Calculated properties

Crystal & Space group & Theory & CBM energy minus n-type Fermi-level pinning energy [eV] & E_F − E_V at the p-type doping limit [eV] \\
\hline
CuHg2AlSe4 & I-4 & the study of doping limits (r2SCAN+rVV10, against HSE06's band edges) & -0.02 & 0.17 \\